First-principles data

r2SCAN gives RbVO2(SeO4)·3H2O in P21, No. 4 an a-axis electron effective mass of 1.4 m₀, an electron effective mass along b of 27 m₀ and a m_e* (⊥ ab) of 44 m₀.
r²SCAN+rVV10 gives C16H13NO3S in P-1, No. 2 a VB1–VB2 splitting of 0.11 eV.
PET-MAD-S 1.6 (machine-learned potential) predicts that Cd2SrBr6 in P-62m, No. 189 has a min. optical phonon freq. at Γ (imag. as negative) of -90.57 cm-1.
r2SCAN gives Ag3CrS4 in Pmn21, No. 31 a ΔE_f of -0.3 eV/atom.